trigonal MgCdS₂ in P3m1 by r²SCAN (remark: signs depend on the cell's orientation) -> second-harmonic coefficient (d33) -5.11 pm/V, second-harmonic coefficient (d22) -3.85 pm/V, second-harmonic coefficient (d31) 2.13 pm/V
triclinic ZnAl₂SeS₃ in P1 by r²SCAN (remark: signs depend on the cell's orientation) -> second-harmonic coefficient (d14) -8.33 pm/V, second-harmonic coefficient (d13) -1.26 pm/V, second-harmonic coefficient (d31) 1.21 pm/V, second-harmonic coefficient (d11) -0.90 pm/V, second-harmonic coefficient (d33) -0.79 pm/V, second-harmonic coefficient (d23) -0.53 pm/V
hexagonal BaI₂ in P-62m by r²SCAN (remark: signs depend on the cell's orientation) -> second-harmonic coefficient (d11) -1.18 pm/V
rhombohedral MgS in R3m by r²SCAN (remark: signs depend on the cell's orientation) -> second-harmonic coefficient (d33) 0.95 pm/V, second-harmonic coefficient (d31) -0.75 pm/V, second-harmonic coefficient (d22) -0.40 pm/V
monoclinic GaAl(PO₄)₂ in C2 by r²SCAN (remark: signs depend on the cell's orientation) -> second-harmonic coefficient (d16) -0.39 pm/V, second-harmonic coefficient (d14) -0.25 pm/V, second-harmonic coefficient (d23) 0.17 pm/V, second-harmonic coefficient (d22) -0.09 pm/V
Cd3BeTe4 in P-43m by r²SCAN (remark: signs depend on the cell's orientation) -> second-harmonic coefficient (d14) 42.6 pm/V
trigonal Sr₂Zn₂O₂TeS in P3m1 by r²SCAN (remark: signs depend on the cell's orientation) -> second-harmonic coefficient (d33) 4.30 pm/V, second-harmonic coefficient (d31) 2.89 pm/V, second-harmonic coefficient (d22) 2.63 pm/V
Hf2TiNi4Sb4 in I-42m by r²SCAN (remark: signs depend on the cell's orientation) -> second-harmonic coefficient (d14) -112 pm/V
CaLaGa3S7 in P21 by r²SCAN (remark: signs depend on the cell's orientation) -> second-harmonic coefficient (d22) -3.01 pm/V, second-harmonic coefficient (d23) 2.31 pm/V, second-harmonic coefficient (d14) -1.77 pm/V, second-harmonic coefficient (d16) -0.39 pm/V
orthorhombic RbGeB₃O₇ in Pna2₁ by r²SCAN (remark: signs depend on the cell's orientation) -> second-harmonic coefficient (d33) -1.19 pm/V, second-harmonic coefficient (d32) 0.69 pm/V, second-harmonic coefficient (d31) 0.37 pm/V
tetragonal K₃Nb(O₂)₄ in I-42m by r²SCAN (remark: signs depend on the cell's orientation) -> second-harmonic coefficient (d14) -0.61 pm/V
orthorhombic ZnBeSe₂ in Pmc2₁ by r²SCAN (remark: signs depend on the cell's orientation) -> second-harmonic coefficient (d33) 13.9 pm/V, second-harmonic coefficient (d32) -5.74 pm/V, second-harmonic coefficient (d31) -4.17 pm/V
triclinic Pb₄Zr₂Ta₂O₁₃ in P1 by r²SCAN (remark: signs depend on the cell's orientation) -> second-harmonic coefficient (d14) -0.94 pm/V, second-harmonic coefficient (d23) -0.61 pm/V, second-harmonic coefficient (d13) -0.56 pm/V, second-harmonic coefficient (d12) 0.04 pm/V
ZnTiN2 in I-42d by r²SCAN (remark: signs depend on the cell's orientation) -> second-harmonic coefficient (d14) 46.4 pm/V